formula, space group, case, functional, surface energy [J/m²]
TaS2 (tantalum sulfide), P63mc, (0001) slab, r2SCAN+rVV10, 0.19
Y4PtSe3, Cmcm, (010) surface, r2SCAN+rVV10, 0.59